At the DFT-r2SCAN level, hexagonal Y$_3$PtAu$_2$In$_3$ (P-62m, #189) shows a formation energy of -0.96 eV/atom.
According to r²SCAN+rVV10, K7Fe4Te8 (Cc) has a formation energy of -0.81 eV/atom.
According to DFT-r2SCAN, La2Rh4SnAs3 (P-4m2) has a formation energy of -0.97 eV/atom.
According to DFT-r2SCAN, Mn2Pd9I (P-4m2) has a formation energy of -0.25 eV/atom.
At the DFT-r2SCAN level, tetragonal MoFe$_2$ScN (P4/mmm, #123) shows a formation energy of -0.16 eV/atom.
At the r²SCAN+rVV10 level, monoclinic Tl$_3$Sr$_2$PaSe$_6$ (C2/m, #12) shows a formation energy of -1.46 eV/atom.
At the DFT-r2SCAN level, NbPtB (Cmcm) shows a formation energy of -0.77 eV/atom.
According to DFT-r2SCAN, tetragonal Mg$_3$HfPd$_4$ (P4/mmm, #123) has a formation energy of -0.70 eV/atom.